Simulation summary

BLYP predicts that Mo₆SiAs (space group Pm3̄, No. 200) has a cell volume V (8 atoms) of 125.9 Å³ and a volume per atom of 15.74 Å³. PBE+D3 predicts that layered alpha-lithium aluminate has a conventional cell volume (hexagonal axes) of 95.75 Å³ and a number of formula units Z of 3.